First-principles data

Zn2GeTe4 (space group I-42m), -1.5% uniaxial strain along [100] by PBEsol → lowest q = 0 optical phonon frequency ν$_{opt}$ (minus sign if imaginary) 52.51 cm-1
SrCuSn (space group P63/mmc), on the lattice of SrCuGe by r2SCAN → calculated band gap 0.00 eV
Cd$_{2}$CuGaSe$_{4}$ (space group I$\bar{4}$2m) by r2SCAN → mean atomic volume 25.1 Å³/atom
F$_{6}$TiZn (space group R$\bar{3}$), native F interstitial by r²SCAN with HSE06 band edges → emission FWHM at room temperature for electron capture in charge state 0 1.02 eV
Ruddlesden-Popper Sr3Fe2O6 (space group I4/mmm), start: r²SCAN by DFT (r²SCAN) → E$_{g}$ (r2SCAN starting point of G0W0) 1.85 eV
Al$_{2}$BaMgSn (space group Imm2) by r2SCAN → bare intraband plasma frequency ħω_p 2.48 eV, lowest principal unscreened plasma frequency 2.05 eV, energy of the lowest plasmon mode 11.56 eV, solar absorptance at zero transmittance 46 %, VLT (10 nm film) 18 %, width of the hyperbolic region 0.00 eV
Ga$_{0.39}$Ta$_{0.33}$Hf$_{0.28}$O$_{1.97}$ glass by r²SCAN+rVV10 (remark: a learned potential made the glass) → harmonic vibrational heat capacity per unit mass at 500 K 0.388 J/(g K), harmonic vibrational heat capacity per unit mass at 600 K 0.402 J/(g K)
GeN$_{2}$Ti$_{3}$ (space group P6$_{3}$/mmc) by PBEsol → bulk modulus B 211 GPa
clinopyroxene CaZnGe2O6 (space group C2/c), Li on Zn's site, in the growth that favours it most by r²SCAN with HSE06 band edges (remark: further charges may be stable) → energy of defect formation with the Fermi level at the gap centre 0.96 eV
AlCoMn$_{2}$ (space group F$\bar{4}$3m), +3% shear deformation between [110] and [001] by PBEsol (remark: doubtful) → max. atomic spin moment m$_{s}$ 2.382 μB, E$_{strained}$ − E$_{unstrained}$ 5.035 meV atom⁻¹, shear stress component 4.780 GPa
HfNZr$_{4}$ (space group C2/c) by r2SCAN → bare intraband plasma frequency ħω_p 2.20 eV, lowest principal unscreened plasma frequency 1.71 eV, energy of the lowest plasmon mode 17.15 eV, solar absorptance at zero transmittance 43 %, VLT (10 nm film) 21 %, width of the hyperbolic region 0.00 eV
kingstonite (Rh$_{3}$S$_{4}$) by r2SCAN → formation energy per atom -0.62 eV per atom [measured: formation enthalpy = -357.7 kJ/mol (298 K)]